First-principles data

| Crystal | Space group | Theory | Result |
|---|---|---|---|
| CdCuTl$_2$Br$_6$ | No. 87 | HSE06 | sizes of the largest moments within atomic spheres (Cu) 0.56 μB |
| BaRhF6 | Fm-3m | HSE06 | sizes of the largest moments within atomic spheres (Rh) 0.62 μB |
| Fe2RuBr8 | C2/m | HSE06 | sizes of the largest moments within atomic spheres (Fe) 3.85 μB; sizes of the largest moments within atomic spheres (Ru) 0.29 μB; sizes of the largest moments within atomic spheres (Br) 0.16 μB |
| LaCe3Y2N6 | C2/m | HSE06 | sizes of the largest moments within atomic spheres (Ce) 0.83 μB |